Calculated properties

compound; symmetry; system; method; electronic heat capacity coefficient γ [mJ/(mol K²)]
Hf4Mn; I4/m; -; PBEsol+DMFT; 11.685
V2CAs2; R-3m; (0001)-plane biaxial strain: -1.5%; PBEsol+DMFT; 10.140